Calculated properties

According to r²SCAN+rVV10, Ca2P2S6 in #12 has a cell volume V of 484.4 Å³ and a number of atoms in the cell of 20. At the PBEsol level, Ni3Fe in #194 shows a cell volume V of 84.72 Å³ and a number of formula units Z of 2. According to PBE, CoAl2CrO6 in #146 has a cell volume V (hexagonal axes, Z = 3) of 270.9 Å³ and a volume per atom of 9.030 Å³. At the PBEsol level, ZnCuTeF in #129 shows a cell volume V (8 atoms) of 127.7 Å³ and a volume per atom of 15.96 Å³. At the r2SCAN level, Ca3Mg3Te2O12 in #146 shows a cell volume V (hexagonal axes) of 695.4 Å³, a number of formula units Z of 3 and a volume per atom of 11.59 Å³. At the MACE-MPA-0+D3(BJ) (machine-learned potential) level, AlGaPbBr6 in R3 shows a cell volume V (hexagonal axes, Z = 3) of 903.2 Å³. According to rigid-ion Morse (force field), ilmenite-type zinc metasilicate has a cell volume V (hexagonal axes) of 272.1 Å³ and a number of atoms in the cell of 30. According to GFN1-xTB (tight binding), Ge5C3 in #8 has a cell volume V of 247.6 Å³ and a number of formula units Z of 2. At the PBE level, Hf2WCrN2 in #99 shows a cell volume V (Z = 1) of 75.64 Å³ and a volume per atom of 12.61 Å³. At the r²SCAN+rVV10 level, NaCa3ScS5 in #8 shows a cell volume V of 430.4 Å³, a number of formula units Z of 2 and a volume per atom of 21.52 Å³. At the r2SCAN level, LaLu3Cr6O24 in #2 shows a cell volume V of 947.2 Å³ and a number of atoms in the cell of 68. At the HSE06 level, Zr6AlGa2N3 in C2/m shows a cell volume V of 385.2 Å³ and a number of formula units Z of 2.